{"formula": "3R-silver indium oxide", "case": "uniaxial strain ε = -1% along [11-20]", "xc": "DFT (r2SCAN)", "minimum optical phonon frequency ω_min at the Γ point (imaginary modes negative) [cm-1]": 80.22}
{"formula": "Mn(SO4)2·2H2O", "sg": "P-1, #2", "xc": "r2SCAN+U+rVV10", "volume per atom [Å³ per atom]": 10}
{"formula": "Rb4KNaAs2", "sg": "P-6m2, #187", "xc": "PET-OMAD-S (machine-learned potential)", "isotropic shear modulus μ (Hill approximation) [GPa]": 7.12, "polycrystalline Young's modulus (Hill) [GPa]": 18.24, "elastic constant C11 [GPa]": 24.54, "elastic constant C12 [GPa]": 12.08, "elastic constant C13 [GPa]": 7.01, "elastic constant C33 [GPa]": 24.11}
{"formula": "Ba3CaBi2O9", "sg": "Immm, #71", "xc": "DFT (r2SCAN)", "minimum Bi–O interatomic distance [Å]": 2.03, "minimum Ca–O interatomic distance [Å]": 2.25, "minimum Ba–O interatomic distance [Å]": 2.91}
{"formula": "cubic CsH (100)/rhombohedral BaTiF6 (11-20) stack", "xc": "r2SCAN+rVV10", "separation work [J/m^2]": 0.20, "minimum interfacial distance [Å]": 2.99, "interface dipole [eV]": -1.24}
{"formula": "tetragonal arsenic(V) oxide", "case": "at T = 300 K", "xc": "DFT (r2SCAN)", "median heat-carrier speed in the most thermally conductive direction [km/s]": 2.7, "median phonon lifetime (heat-carrying modes, κ_max direction) [ps]": 5.6}
{"formula": "HgGaSbTe", "sg": "R3m", "xc": "r2SCAN+rVV10", "compression modulus [GPa]": 48}
{"formula": "V9Ti2Re", "sg": "Cmmm, #65", "xc": "PET-OMat-S (machine-learned potential)", "minimum optical phonon frequency ω_min at the Γ point (imaginary modes negative) [cm-1]": 122.9}
{"formula": "LiFeSiO4", "sg": "Pc, #7", "case": "neutral missing oxygen atom (v_O) (site 2 of 4), supercell of 28 atoms", "xc": "PBEsol+DMFT", "largest lasting magnetic moment of any d shell in the paramagnetic regime [μ_B]": 4.717, "maximum short-time (τ = 0) d-shell moment [μ_B]": 4.743}
{"formula": "LaYSb2O8", "sg": "I-4", "xc": "r2SCAN shifted to the HSE06 gap", "photon energy hν at the 1 per micron onset of direct absorption [eV]": 4.47, "computed absorption threshold measured from the band-gap energy [eV]": 0.01, "photon energy hν at the 10 per micron onset of direct absorption [eV]": 5.03, "absorption coefficient at 589 nm from direct transitions [per μm]": 0.00, "limiting efficiency of a 0.5-micrometre-thick solar cell based on the direct absorption spectrum [%]": 0.0}
{"formula": "RbCaSnCl5", "sg": "C2/c, #15", "xc": "r2SCAN+rVV10", "volume per atom [Å³ per atom]": 32}
{"formula": "Ba5Nb5O14", "sg": "P2/m", "xc": "DFT (r2SCAN)", "elastic tensor component C11 [GPa]": 306, "elastic tensor component C12 [GPa]": 97.8, "elastic tensor component C13 [GPa]": 103, "elastic tensor component C22 [GPa]": 349, "elastic tensor component C23 [GPa]": 85.1, "elastic tensor component C33 [GPa]": 238}